## Mg2Si (space group Pnma)
r2SCAN + SOC results
remark: The undoped crystal's own electrons and holes change the coefficient by 10 μV/K or more up to 10²¹ per cm³ at 300 K, up to 10²¹ at 600 K and up to 10²¹ at 900 K, and the second set's often at heavier doping and lower temperature too. Those values hang on the overlap, and on giving electrons and holes the same relaxation time. r2SCAN can close a real gap
undoped conductivity σ along lattice vector c divided by scattering time τ at 300 K: 71 ×10¹⁸ per Ω m s
undoped conductivity σ along lattice vector c divided by scattering time τ at 600 K: 75 ×10¹⁸ per Ω m s
undoped conductivity σ along lattice vector c divided by scattering time τ at 900 K: 81 ×10¹⁸ per Ω m s

## Ag2SbOF5 (space group Imm2, no. 44)
GGA-PBEsol results
electron effective mass m*: 0.53 m_0

## KTcBr6Cl (space group P1, no. 1)
r2SCAN+rVV10 results
m*_DOS (electrons): 7.4 m_0
Nc at 300 K: 5e+20 per cm³
gap to the next-higher conduction band in the same spin channel: 0.07 eV
hole effective mass: 5.3 m_0
hole DOS effective mass: 6.9 m_0
valence-band effective DOS at 300 K: 4.6e+20 per cm³

## ilmenite-type MgSnO3 (space group R-3, no. 148)
GGA-PBEsol results
incompressibility: 152 GPa